Computed values

LiLaF4 [I41/a, #88]
functional: r²SCAN
CB1–CB2 separation: 0.00 eV
hole effective mass m_h*: 9.5 m₀
hole DOS mass m_dh: 23 m₀
effective valence band density of states (300 K): 2.8e+21 cm⁻³
energy separation ΔE to the next valence band: 0.00 eV